r2SCAN, quasi-harmonic to first order predicts that α-Ba2F8Zr has an α_V/3 at 300 K (r2SCAN) of 24.1 ppm/°C, a r2SCAN Grüneisen parameter γ at 300 K of 1.48 and a (∂P/∂T)_V at 300 K (r2SCAN) of 3.60 MPa/K.

r2SCAN, quasi-harmonic to first order predicts that orthorhombic ordered InAs0.25P0.75 (Amm2, #38) has an α_V/3 at 300 K (r2SCAN) of 5.1 ppm/°C, a r2SCAN average linear TEC in the range 300–1000 K of 5.7 ppm/°C, a r2SCAN Grüneisen parameter γ at 300 K of 0.69 and a (∂P/∂T)_V at 300 K (r2SCAN) of 0.98 MPa/K.

r2SCAN, quasi-harmonic to first order gives tetragonal CrNi (P4/mmm, #123) an α_V/3 at 300 K (r2SCAN) of 11.7 ppm/°C, a r2SCAN average linear TEC in the range 300–1000 K of 12.5 ppm/°C, a r2SCAN Grüneisen parameter γ at 300 K of 1.60 and a (∂P/∂T)_V at 300 K (r2SCAN) of 5.31 MPa/K.

r2SCAN, quasi-harmonic to first order predicts that cubic Mg5Pd10Si16 (F-43m, #216) has an α_V/3 at 300 K (r2SCAN) of 10.02 ppm/°C, a r2SCAN average linear TEC in the range 300–1000 K of 10.9 ppm/°C, a r2SCAN Grüneisen parameter γ at 300 K of 1.58 and a (∂P/∂T)_V at 300 K (r2SCAN) of 3.65 MPa/K.